Crystal; Space group; Method; Remark; Result
TaAs; #109; r²SCAN; -; unit cell volume (8 atoms) 138.7 Å³
GaLa₂Si₃; #25; PET-OMAD-S (machine-learned potential); -; "unit cell volume 127.9 Å³; number of formula units Z 1; volume per atom 21.31 Å³"
MoNbTa₄; #38; MACE-MPA-0 (machine-learned potential); -; "unit cell volume 213.1 Å³; number of atoms in the cell 12; volume per atom 17.76 Å³"
Sr4SnS5; I4; HSE; -; "unit cell volume 542.8 Å³; number of atoms in the cell 20"
Hf₂Mg₂BaO₇; #139; r²SCAN; -; unit cell volume (Z = 2) 303.6 Å³
Zn₂Cd₂MgSr; #164; AM05; -; unit cell volume (6 atoms) 134.4 Å³
In₂LaLiCl₆; #12; r²SCAN+rVV10; -; unit cell volume (20 atoms) 555.6 Å³
NbTaV; #156; PET-OMat-S (machine-learned potential); -; "unit cell volume 50.51 Å³; number of formula units Z 1; volume per atom 16.84 Å³"
C12H10Cl2CdN2O4; P-1; rVV10; -; "unit cell volume 339.6 Å³; number of atoms in the cell 31"
Ge₁₃Si; #160; r²SCAN; -; "unit cell volume (hexagonal axes) 949.6 Å³; number of atoms in the cell 42; volume per atom 22.61 Å³"
Hf₂CdCaO₆; #148; HSE; -; "unit cell volume (hexagonal axes) 801.6 Å³; number of formula units Z 6"
Cu₃Ca₂Ba₂Tl₂O₁₀ (Tl-2223); -; r²SCAN; -; unit cell volume (38 atoms) 536.2 Å³
Hf₅Ca₂O₁₂; #1; GGA-PBE; -; "unit cell volume 241.5 Å³; number of atoms in the cell 19; volume per atom 12.71 Å³"
MoCl₃Br; #71; r²SCAN+rVV10; -; "unit cell volume 484.2 Å³; number of atoms in the cell 20"
BiTeS4; P1; r²SCAN+rVV10; -; "unit cell volume (48 atoms) 1302 Å³; volume per atom 27.12 Å³"
SnDyO; #129; r²SCAN; not the ground state; "unit cell volume (Z = 2) 123.4 Å³; volume per atom 20.57 Å³"